Simulation summary

Formula & Space group & Case & Theory & Result \\
\hline
tetragonal MgBeH$_{4}$ & I4$_{1}$/amd, no. 141 & - & DFT-HSE06 & calculated band gap 5.1 eV \\
Bi2SeS2 & R-3m & - & r2SCAN+rVV10 & formation energy -0.4 eV/atom \\
trigonal palladium thiophosphate & P$\bar{3}$m1, no. 164 & - & r2SCAN+rVV10 & rms displacement along one axis at 298 K (Pd) 0.114 Å; rms displacement along one axis at 298 K (P) 0.118 Å; rms displacement along one axis at 298 K (S) 0.133 Å \\
orthorhombic Fe$_{2}$PtAu$_{3}$Ir$_{2}$ & Pmmm, no. 47 & ε$_{biax}$ = -0.8% in the (010) plane & DFT-PBEsol & volume 15 Å³/atom \\
Ni3Pd & P63/mmc & - & DFT-r2SCAN & shear modulus 70.5 GPa; Young's modulus 189 GPa; Poisson ratio 0.34; density 9.97 g/cm³; universal anisotropy index 0.94 \\
monoclinic BGSe (010) & Pc, no. 7 & a half layer of Se termination above BaGaSe, from the bulk band edges & r2SCAN+rVV10 & surface ionization energy 5.6 eV \\
cubic La$_{3}$Au$_{3}$Bi$_{4}$ & I$\bar{4}$3d, no. 220 & $\mathrm{Au_{i}}$, optimal growth conditions for forming the defect & r2SCAN+rVV10 with HSE06 band edges & formation energy with Fermi level at valence band top (charge +1) 0.23 eV; formation energy with Fermi level at valence band top (charge 0) 1.00 eV \\
RbSmO2 & R-3m & - & BEEF-vdW & density of states within about 0.2 eV of the Fermi level 1.168 states/eV per atom; mean Fermi velocity 0.598 10⁵ m/s; spin polarisation near the Fermi level 100 %; largest spin moment on one atom 5.054 μB \\
hexagonal ordered Mg$_{0.5}$Zn$_{0.5}$Au & P6$_{3}$/mmc, no. 194 & - & DFT-r2SCAN & nearest neighbours (Au–Zn) 2.64 Å; nearest neighbours (Mg–Au) 2.88 Å \\
rhombohedral CdIn$_{2}$GeO$_{6}$ & R$\bar{3}$, no. 148 & - & DFT-r2SCAN & elastic Debye temperature 456.4 K \\
cubic Ba$_{2}$MoCrO$_{6}$ & Fm$\bar{3}$m, no. 225 & $\mathrm{Nb_{Mo}}$, 1-in-4 replacement & r2SCAN+rVV10 & density of states within about 0.4 eV of the Fermi level 0.211 states/eV per atom; spin polarisation near the Fermi level -99.21 %; net spin moment of the cell 9 μB; largest spin moment on one atom 2.404 μB \\
tetragonal NbRhPt$_{2}$ & P4/mmm, no. 123 & - & DFT-r2SCAN & mean interband ε2 from 800 to 2500 nm 40 \\